Formula & Space group & Theory & Unit cell volume (hexagonal axes) [Å³] & Number of atoms in the cell \\
\hline
rhombohedral Ba-Sr-Al compound Ba$_3$Sr$_2$Al$_9$ & R3m & PET-MAD-S 1.6 (machine-learned potential) & 1133 & 42 \\